First-principles data

V3C2N (space group Immm, orthorhombic), +1.5% equibiaxial strain in (001), other strain components zero / GFN1-xTB (tight binding) (remark: without LO-TO splitting) / highest zone-center phonon: 494 cm⁻¹